Computed values

Ca2Ag [I4/mcm] | r2SCAN | modulus of rigidity: 12.4 GPa | Young's modulus of elasticity: 32.6 GPa | Poisson ratio: 0.32 | mass density: 3.35 g/cm3 | bulk modulus (K): 30.1 GPa | universal anisotropy index A^U: 0.09
ZrNi6Ge6 [P6/mmm] | r2SCAN | formation energy: -0.33 eV/atom
Ru3OsSi4 [R3] | r2SCAN | volume: 13.1 Å³/atom
C10H8MnN14 [P-1] | r2SCAN+rVV10 | 24 component of the elastic stiffness tensor in Voigt notation: -0.5 GPa | 25 component of the elastic stiffness tensor in Voigt notation: -2.5 GPa | 26 component of the elastic stiffness tensor in Voigt notation: 2.9 GPa | 34 component of the elastic stiffness tensor in Voigt notation: -2.0 GPa | 35 component of the elastic stiffness tensor in Voigt notation: -1.6 GPa | 36 component of the elastic stiffness tensor in Voigt notation: 0.4 GPa
amorphous Sn24.5Zn13.2O62.3 | r2SCAN+rVV10 (remark: a learned potential made the glass; this method failed its lab check; its conductivities tend to be low) | Allen-Feldman thermal conductivity at 100 K: 0.447 W m⁻¹ K⁻¹ | Allen-Feldman thermal conductivity at 150 K: 0.594 W m⁻¹ K⁻¹ | Allen-Feldman thermal conductivity at 200 K: 0.696 W m⁻¹ K⁻¹ | Allen-Feldman thermal conductivity at 250 K: 0.767 W m⁻¹ K⁻¹ | Allen-Feldman thermal conductivity at 400 K: 0.879 W m⁻¹ K⁻¹ | Allen-Feldman thermal conductivity at 500 K: 0.913 W m⁻¹ K⁻¹
Sc2Zn [I4/mmm], on the lattice of Sc2Ag | r2SCAN | average nearest-neighbor distance: 2.915 Å | average nearest-neighbor distance at the 12-coordinate Zn site: 3.050 Å
CsMgBiPo3 [P21/m] | r2SCAN+rVV10 | unsigned quadrupole coupling constant (QCC) of Mg: 2.10 MHz | highest ν_NQR(Mg): 0.605 MHz | V_zz at the Bi nucleus: -9.28 ×10²¹ V/m² | EFG asymmetry (Bi): 0.20 | unsigned quadrupole coupling constant (QCC) of Bi: 94.6 MHz | highest ν_NQR(Bi): 15.7 MHz
InNbB2O6 [Pmn21], free holes | r2SCAN + SOC | absolute Seebeck coefficient S(T = 900 K) at doping level N = 1e+18 cm⁻³: 744 μV/K | absolute Seebeck coefficient S(T = 900 K) at doping level N = 1e+19 cm⁻³: 546 μV/K | absolute Seebeck coefficient S(T = 900 K) at doping level N = 1e+20 cm⁻³: 349 μV/K | absolute Seebeck coefficient S(T = 900 K) at doping level N = 1e+21 cm⁻³: 166 μV/K
CuAu6 [R-3m] | r2SCAN | ħω_p (intraband, unscreened): 8.68 eV | minimum unscreened plasma energy over polarizations: 8.60 eV | plasmonic quality factor −ε_1/ε_2 at 633 nm: 2.4 | solar absorptance of an opaque sample: 18 % | daylight transmittance of a 10 nm film: 48 % | hyperbolic window width: 0.00 eV
Li4ZrF8 [Pnma] | r2SCAN | B_0: 69 GPa
amorphous Si–B–O–N (30.6 at.% Si, 7.2 at.% B, 43 at.% O and 19.3 at.% N) | r2SCAN (remark: a learned potential made the glass) | static dielectric constant: 4.925
Cu2GeSe4 [I-42m], (101) slab | r2SCAN+rVV10 | WF: 5.65 eV
orthorhombic Ag3Sn(100)/cubic BaF2(111) interface | r2SCAN+rVV10 with HSE06 band edges (remark: this method failed a lab check: a barrier's change between two metals on one substrate) | Schottky barrier to the conduction band: 3.47 eV | Schottky barrier to the valence band: 5.37 eV
NaLi2SrCaPN4 [P21], site: Sr | r2SCAN+U, at the ground state's structure | Ce(III) 5d level depth below E_C (est.): 0.50 eV
InAsO4 [Cmcm] | r2SCAN | K/G: 1.86 | compressional wave velocity: 5.18 km/s | transverse sound velocity: 2.90 km/s | Debye-averaged speed of sound: 3.23 km/s | Debye characteristic temperature: 408 K | lower limit of lattice thermal conductivity: 1.1 W m⁻¹ K⁻¹
C6H6AgN3O4 [P21/c] | HSE06 | calculated smallest direct gap: 4.88 eV | calculated E_g (with SOC): 4.85 eV